DFT results

We ran LDA+SOC on L12 Cu₃Al and found that its cell volume (Z = 1) is 46.25 Å³ and its volume per atom is 11.56 Å³.
We ran r2SCAN meta-GGA on K4Cd2SnAs4 (I-42m) and found that its cell volume is 670.6 Å³, its number of formula units Z is 2 and its volume per atom is 30.48 Å³.